Formula, Symmetry, Method, Result
monoclinic InLaS₃, "P2₁/m, no. 11", r2SCAN+rVV10, NN In–S separation 2.45 angstrom; NN La–S separation 2.83 angstrom
tetragonal Pd₂₁Mn₁₁, "P4/mmm, no. 123", r²SCAN, NN Mn–Pd separation 2.67 angstrom; nearest-neighbour spacing d(Pd–Pd) 2.71 angstrom